Computed values

| compound | space group | method | remark | result |
|---|---|---|---|---|
| V2Cr2AlC3 | P63/mmc | r²SCAN | - | total spin moment per formula unit 0.00 μB |
| InTiTaO6 | No. 77 | r²SCAN | - | magnetic moment 0.00 μB/formula unit |
| CaCoAuGe2 | No. 22 | HSE | another spin order may be lower | net magnetic moment 1.98 μB per formula unit |
| PtNi5 | No. 47 | GGA-PBE | another spin order may be lower | total magnetic moment 3.60 μB per formula unit |
| Mo3Pt12Al | P4/mmm | GGA-PBEsol | another spin order may be lower | total magnetic moment 4.28 μB per formula unit |
| Cu7O3 | C2/m | r²SCAN | - | net magnetic moment 0.00 μB per formula unit |
| La2InFeO6 | No. 148 | CAM-B3LYP | not the ground state | net magnetic moment 5.0 μB/formula unit |
| TcGa2Al | No. 136 | r²SCAN | the magnetic order is undecided | net moment 0.78 μB/formula unit |
| V5MnFe4 | No. 123 | GGA-PBEsol | another spin order may be lower | total spin moment 2.86 μB/formula unit |
| KNaNb2O4 | No. 166 | r2SCAN+rVV10 | - | magnetic moment 0.00 μB/formula unit |
| Zn3BeAlAsS4 | No. 4 | r²SCAN | - | net magnetic moment 0.00 μB per formula unit |
| CrSiP2N6 | No. 15 | r²SCAN | - | total magnetic moment 0.00 μB per formula unit |
| alpha-BaZn2As2 | - | r2SCAN+rVV10 | - | net magnetic moment per f.u. 0.00 μB |
| VWS2Te2 | No. 156 | r2SCAN+rVV10 | another spin order may be lower | total magnetic moment 0.99 μB/formula unit |
| CsPaO3 | No. 221 | HSE | - | net magnetic moment 0.00 μB per formula unit |
| Cs2Rh2NiS4 | No. 63 | GGA-PBEsol | - | net moment 0.31 μB/formula unit |
| Rb3Au3I8 | No. 15 | r2SCAN+rVV10 | - | total spin moment 0.00 μB per formula unit |
| ZrCl4 | P2/c | r2SCAN+D4 | - | total spin moment 0.00 μB per formula unit |
| NiCu2Zn2 | I4/mmm | r²SCAN | - | net magnetic moment per f.u. 0.00 μB |
| TaRhCoPt | Pmmm | LDA (VWN) | - | total spin moment 0.23 μB/formula unit |
| Sr2Sm8S9F10 | No. 139 | r²SCAN | 4f moments left out | magnetic moment per formula unit 0.00 μB |
| NiFe | No. 12 | GGA-PBE | - | total spin moment 3.15 μB per formula unit |
| V2PtGa | No. 123 | r²SCAN | - | magnetic moment 0.00 μB/formula unit |
| Cd5TeSe4 | R3m | r2SCAN+rVV10 | - | total spin moment 0.00 μB per formula unit |